First-principles data

formula; space group; functional; Bader partial charge averaged over Sc sites [e]; Bader partial charge averaged over Pd sites [e]; Bader partial charge averaged over Si sites [e]
orthorhombic PdSc3Si2; Pnma; r²SCAN; 1.53; -1.49; -1.55